We ran r²SCAN on SrYSn4 [I-4m2] (remark: doubtful: two programs disagree under PBEsol) and found that its density ρ is 5.887 g/cm^3.
We ran r2SCAN with HSE06 band edges on interstitial H in MgGeTeO6 [P-31c] (at the chemical potentials of the host's decomposition phases) (remark: further charges may be stable) and found that its defect formation energy with E_F halfway between the VBM and CBM is 0.12 eV.
When NaInBr4 [P212121] is calculated with r2SCAN+rVV10, the single-axis rms displacement u_rms (Na, 298 K) is 0.228 Å, the single-axis rms displacement u_rms (In, 298 K) is 0.163 Å and the single-axis rms displacement u_rms (Br, 298 K) is 0.183 Å.
When NaNbO3 [R3c] is calculated with r²SCAN, the frequency of the strongest IR mode is 557 cm⁻¹, the intensity of the strongest IR band is 2756 km/mol, the total IR intensity is 8625 km/mol and the highest LO frequency of the IR-active modes is 858 cm⁻¹.
When a neutral vacant Ru site in TiRu7O16 [Immm] (Wyckoff position 4j (0.5, 0, 0.37), Ru-rich limit) is calculated with r²SCAN, the formation energy of the unrelaxed defect is 5.90 eV and the net magnetic moment change Δμ is -1.4 Bohr magnetons.
When Ni3Se2(10-11) [R32] on top of PtP2(100) [Pa-3] is calculated with r2SCAN+rVV10 (remark: this method failed a lab check: work of separation), the W_sep is 2.00 J m-2.
We ran rMS-RPBEl on Cd2Be2SSe3 [P3m1] and found that its hole effective mass (harmonic mean over directions) is 0.431 m_0.
We ran MACE-MPA-0 (machine-learned potential) on Ta3Ir [Pm-3n] and found that its minimum optical phonon frequency ω_min at the Γ point (imaginary modes negative) is 77.96 cm⁻¹.
When Fe7Ni3 [C2/m] is calculated with r²SCAN, the compression modulus is 186 GPa.
We ran r2SCAN+U on InGeWO6 [P42nm] (temp. 600 K) and found that its median free path ℓ of the phonons that carry heat is 26 nm, its median group velocity v_g of the heat carriers is 3.4 km/s and its median relaxation time of heat-carrying phonons is 5.9 ps.
We ran LDA on MoNi3Ge2Si2 [Amm2] (remark: doubtful: it includes the strain energy of another functional's geometry) and found that its ΔE_f is -0.23 eV atom⁻¹.
When GaRhTaO6 [P42nm] is calculated with r²SCAN, the G-modulus is 87.7 GPa, the Young's modulus E is 234 GPa, the Poisson coefficient is 0.34, the density ρ is 7.72 g/cm^3, the bulk modulus (K) is 237 GPa and the A_U is 1.8.
We ran r2SCAN-L on TaRh [Pnma] and found that its average DOS within approximately ±0.4 eV of the Fermi level is 0.769 states/eV per atom.
We ran r2SCAN+rVV10 shifted to the HSE06 gap on LiYPaS4 [Imma] and found that its theoretical absorption edge offset above E_g is 0.04 eV, its direct absorption onset at α = 10 μm⁻¹ is 4.40 eV, its optical absorption coefficient for vertical transitions at a wavelength of 589 nm is 4.9 per μm and its maximum theoretical PV efficiency for a 0.5-micrometer-thick absorber (direct absorption only) is 26.9 %.
When Ga2Al4N3As3 [P3m1] is calculated with r²SCAN, the ΔE_f is -0.49 eV atom⁻¹.
We ran r²SCAN on Sr2CaIrO6 [P21/c] and found that its RMS atomic displacement (Sr, a axis, 298 K) is 0.090 Å, its √⟨u_b²⟩ of Sr at 298 K is 0.090 Å, its root-mean-square displacement of strontium along the c axis at 298 K is 0.090 Å, its RMS atomic displacement (Ca, a axis, 298 K) is 0.072 Å, its √⟨u_b²⟩ of Ca at 298 K is 0.071 Å and its root-mean-square displacement of calcium along the c axis at 298 K is 0.073 Å.
When In3SBr7 [P3m1] is calculated with r2SCAN+rVV10, the theoretical VBM–CBM gap is 2.69 eV.
When ZrSe2(0001) [P-3m1] on top of BP(111)B [F-43m] is calculated with r2SCAN+rVV10, the W_sep is 0.44 J m-2, the shortest distance across the interface is 2.10 Å and the interface dipole potential step ΔV is 0.08 eV.
When KSmF4 [Pnma] is calculated with r²SCAN, the elastic constant C44 is 26.3 GPa, the elastic constant C55 is 35.4 GPa and the elastic constant C66 is 39.2 GPa.
When Hf2ZrIrN [Cmcm] is calculated with the Boltzmann equation for a metal (on r2SCAN's electron-phonon coupling, with PBEsol's spin-orbit correction), the electron mean free path λ at 300 K (r2SCAN, with any SOC correction) is 4.9 nm, the phonon-limited electrical resistivity at 300 K is 47.49 micro-ohm cm, the ρ(300 K) for 8 nm × 8 nm wire (r2SCAN, SOC-corrected where applicable) is 42.3 micro-ohm cm, the r2SCAN Drude scattering time τ of electrons at 300 K, including any SOC correction is 11.0 fs, the maximum-to-minimum directional resistivity ratio from r2SCAN with any spin-orbit coupling correction is 2.63 and the r2SCAN electron-phonon resistivity at 300 K in the lowest-resistivity direction, including any SOC correction is 30.98 micro-ohm cm.
We ran r²SCAN on Hf12ZrAl3 [P4/mmm] and found that its average DOS within approximately ±0.4 eV of the Fermi level is 0.938 states/eV per atom.
When MgPtZn11 [C2/m] is calculated with r²SCAN, the mean atomic volume is 15.1 Å3/atom.
We ran r²SCAN on Nb6MoRu [Pm-3] and found that its L* (CIELAB colour) is 86, its a* (CIELAB colour) is -1, its b* value is 2 and its CIELAB chroma C* is 2.
When S-site P in LiCdGaS3 [Cc] is calculated with the study of a defect (r2SCAN+rVV10, along one configuration coordinate), the RT width of the acceptor PL band is 0.41 eV and the defect Huang-Rhys factor S is 16.3.